{"formula": "TiPtSi", "sg": "F-43m, #216", "case": "on the lattice of HfPtSi", "xc": "DFT-PBEsol", "calculated energy gap [eV]": 0.82}
{"formula": "CsMoO2N", "sg": "Pbcm", "xc": "DFT-r2SCAN", "shear modulus [GPa]": 12, "Young's modulus (Y) [GPa]": 30}
{"formula": "GaAs incorporating 50% GaP and 10^19.25 zinc atoms per cm³, grown at 800 °C with anion share 0.45 under a hydrogen pressure of 10^−1 bar and subsequently heat-treated at 550 °C", "xc": "HSE (33% exact exchange) defect energies in mass action", "remark": "in holes, at the solubility limit", "log10 of the doping limit in cm⁻³": 19.43}
{"formula": "HfWN", "sg": "P3m1, #156", "xc": "DFT-r2SCAN", "DOS within ~0.2 eV of E_F [states/eV per atom]": 0.304, "mean carrier speed at the Fermi energy [10⁵ m/s]": 6.471, "Voigt–Reuss–Hill shear modulus [GPa]": 134.8, "Young's modulus (Voigt–Reuss–Hill average) [GPa]": 345.1, "C11 [GPa]": 447.8, "C12 [GPa]": 120.6}
{"formula": "ordered Cd0.5Hg0.5S", "sg": "P-4m2, #115", "case": "+4.5% shear strain between [110] and [001]", "xc": "PBE+D3(BJ)", "elastic strain energy [meV atom⁻¹]": 3.664, "shear stress σ_s [GPa]": 1.016}
{"formula": "BeF2", "sg": "C2/c, #15", "xc": "DFT-HSE06", "calculated direct band gap [eV]": 10.97}
{"formula": "Li2AgSn2", "sg": "I41/amd, #141", "xc": "DFT-r2SCAN", "net magnetic moment μ [μB/atom]": 0.00}
{"formula": "ReSi2CN3", "sg": "R3m, #160", "xc": "DFT-HSE06", "calculated direct band gap [eV]": 2.84}
{"formula": "BiSbSe2Te", "sg": "R3m", "case": "sheet, 1 layer", "xc": "revPBE+D3(BJ)", "cleavage energy E_cl [J/m²]": 0.65}
{"formula": "ZrNbN2", "sg": "P4/mmm, #123", "xc": "DFT-PBEsol", "DOS within ~0.2 eV of E_F [states/eV per atom]": 0.423, "mean carrier speed at the Fermi energy [10⁵ m/s]": 8.824}
{"formula": "TaRe2", "sg": "P-3m1, #164", "xc": "DFT-r2SCAN", "average volume per atom [Å^3/atom]": 15.7}
{"formula": "V4ZrCN4", "sg": "R3m", "case": "at 7.5 GPa", "xc": "SCAN", "DOS within ~0.2 eV of E_F [states/eV per atom]": 0.627}